Calculated properties

At the r2SCAN level, trigonal Ca₂AgAu₆ in P3̄m1 shows an electrons per atom (filled shells, Ag 4d) of 9.9, a band centre from the Fermi level (filled shells, Ag 4d) of -4.96 eV, an electrons per atom (filled shells, Au 5d) of 9.8 and a band centre from the Fermi level (filled shells, Au 5d) of -4.54 eV.

At the r2SCAN level, orthorhombic TaNb₁₂Ir₃ in Pmmm shows an electrons per atom (filled shells, Ta 5d) of 3.9, a band centre from the Fermi level (filled shells, Ta 5d) of -1.88 eV, an electrons per atom (filled shells, Nb 4d) of 4.2, a band centre from the Fermi level (filled shells, Nb 4d) of -2.21 eV, an electrons per atom (filled shells, Ir 5d) of 7.8 and a band centre from the Fermi level (filled shells, Ir 5d) of -3.43 eV.

According to r2SCAN, trigonal K₂Zr(AsO₄)₂ in P3̄ has an electrons per atom (filled shells, As 4p) of 1.2, a band centre from the valence band top (filled shells, As 4p) of -4.13 eV, an electrons per atom (filled shells, O 2p) of 5.0 and a band centre from the valence band top (filled shells, O 2p) of -1.77 eV.

According to r2SCAN, tetragonal Ca₂Sc₂Ge₂O in I4/mmm has an electrons per atom (filled shells, Sc 3d) of 1.7, a band centre from the Fermi level (filled shells, Sc 3d) of -2.98 eV, an electrons per atom (filled shells, Ge 4s) of 1.6, a band centre from the Fermi level (filled shells, Ge 4s) of -8.27 eV, an electrons per atom (filled shells, Ge 4p) of 3.9 and a band centre from the Fermi level (filled shells, Ge 4p) of -1.87 eV.

According to r2SCAN, cubic Mg₃Si₆As₈ in P4₃32 has an electrons per atom (filled shells, Si 3p) of 2.5, an electrons per atom (filled shells, As 4s) of 1.7, a band centre from the valence band top (filled shells, As 4s) of -10.12 eV, an electrons per atom (filled shells, As 4p) of 4.0 and a band centre from the valence band top (filled shells, As 4p) of -2.24 eV.

According to r²SCAN+U, monoclinic Cs₂UW₃O₁₂ in P2/m has an electrons per atom (filled shells, Cs 5p) of 6.0, a band centre from the Fermi level (filled shells, Cs 5p) of -9.20 eV, an electrons per atom (filled shells, U 6d) of 1.6, a band centre from the Fermi level (filled shells, U 6d) of -5.77 eV, an electrons per atom (filled shells, U 5f) of 2.6 and a band centre from the Fermi level (filled shells, U 5f) of -3.00 eV.

At the r2SCAN level, monoclinic LaFeN₃ in C2/m shows an electrons per atom (filled shells, La 5d) of 1.5, a band centre from the valence band top (filled shells, La 5d) of -3.34 eV, an electrons per atom (filled shells, La 4f) of 0.2, a band centre from the valence band top (filled shells, La 4f) of -2.43 eV, an electrons per atom (filled shells, Fe 3d) of 6.5 and a band centre from the valence band top (filled shells, Fe 3d) of -2.36 eV.

At the r2SCAN level, monoclinic Cu₂Ti₃O₈ in C2/m shows an electrons per atom (filled shells, Cu 3d) of 9.2, a band centre from the valence band top (filled shells, Cu 3d) of -1.99 eV, an electrons per atom (filled shells, Ti 3d) of 2.0, a band centre from the valence band top (filled shells, Ti 3d) of -3.84 eV, an electrons per atom (filled shells, O 2p) of 4.9 and a band centre from the valence band top (filled shells, O 2p) of -3.27 eV.